Calculated properties

[r2SCAN meta-GGA] Ag-Au-Ga compound AgAu7Ga3 (space group No. 12): plasma frequency ω_p = 5.69 eV, v_F,rms = 8.80 ×10⁵ m/s, λ × ρ_0 = 14.3 ×10⁻¹⁶ Ω m², minimum plasma frequency = 5.35 eV, max. plasma freq. = 6.00 eV, resistivity × MFP along the best axis = 13.2 ×10⁻¹⁶ Ω m²